Simulation summary

Task: estimate the r2SCAN+rVV10 result for C12H17N3O2S [P-1].
Answer: n(N 2p) per atom summed over filled states 3.6, DOS-weighted average of E − E_VBM over occupied N 2p states -4.07 eV, n(S 3p) per atom summed over filled states 3.9 and DOS-weighted average of E − E_VBM over occupied S 3p states -2.68 eV